DFT results

formula  symmetry  theory  net magnetic moment [μB/formula unit]
Na₂SrMg₂Ge₂  R-3m  HSE06+D3  0.00